Simulation summary

Formula & Symmetry & Case & Method & Remark & C$_v$ (r2SCAN, harmonic, T = 298 K) [J/(mol K)] & measured \\
\hline
calcium orthostannate (Ca2SnO4) & P-62m & - & r2SCAN, harmonic, at constant volume & - & 140.0 & - \\
Co$_2$V$_3$PN & Fd-3m & - & r2SCAN, harmonic, at constant volume & - & 144.2 & - \\
AuIn2 & Fm-3m & - & r2SCAN, harmonic, at constant volume & - & 73.5 & - \\
Tb$_5$GeTe$_4$ & I4/m & - & r2SCAN+rVV10, harmonic, at constant volume & - & 243 & - \\
Mn3Co4Si & I4/mmm & - & r2SCAN, harmonic, at constant volume & - & 176.8 & - \\
aluminum arsenite (AlAsO3) & R-3 & - & r2SCAN+D4, harmonic, at constant volume & - & 85.5 & - \\
In$_8$Ag$_8$OTe$_7$Se$_8$ & C2 & - & r2SCAN, harmonic, at constant volume & - & 771 & - \\
Zn$_2$OS & I-42d & - & r2SCAN, harmonic, at constant volume & - & 85.6 & - \\
lithium calcium silicate (Li2CaSiO4) & I-42m & - & r2SCAN+rVV10, harmonic, at constant volume & - & 136.0 & - \\
MgAg$_2$SiTe$_4$ & I-42m & - & r2SCAN, harmonic, at constant volume & - & 189.6 & - \\
CoSc & Pm-3m & - & r2SCAN, harmonic, at constant volume & - & 46.2 & - \\
tin ditelluride (SnTe2) & P-3m1 & - & r2SCAN+rVV10, harmonic, at constant volume & relaxed again to a c axis 15% longer than its try's & 73.2 & - \\
InPt$_2$Fe$_6$LaSb$_{24}$ & R-3 & element: In & r2SCAN, harmonic, at constant volume & - & 806 & - \\
Hf2CN & R-3m & - & r2SCAN, harmonic, at constant volume & - & 77.2 & - \\
Ga$_{24}$Zn$_7$O$_4$N$_{26}$ & Imm2 & - & r2SCAN, harmonic, at constant volume & - & 1098 & - \\
IrLaO$_3$ & Pnma & - & r2SCAN, harmonic, at constant volume & - & 100.5 & - \\
defect chalcopyrite HgGa2S4 & I-4 & element: Hg & r2SCAN, harmonic, at constant volume & - & 157.5 & - \\
AlGa$_3$Li$_4$Ge$_4$ & P-4m2 & - & r2SCAN, harmonic, at constant volume & - & 269 & - \\
MnFe2Co3 & P4/mmm & - & r2SCAN, harmonic, at constant volume & - & 133.8 & - \\
Ru$_7$TiO$_{16}$ & Immm & - & r2SCAN, harmonic, at constant volume & - & 439 & - \\
B1 tantalum carbide (TaC) & - & - & r2SCAN, harmonic, at constant volume & - & 36.8 & heat capacity = 8.76 cal/(mol K) (298.15 K, low-temperature calorimetry) \\
Ba6ZrO8 & Fm-3m & - & r2SCAN, harmonic, at constant volume & - & 336 & - \\
Sc4Sb3S & Cmmm & - & r2SCAN+rVV10, harmonic, at constant volume & - & 188.0 & - \\
InY$_3$O$_6$ & R-3 & - & r2SCAN, harmonic, at constant volume & - & 201 & - \\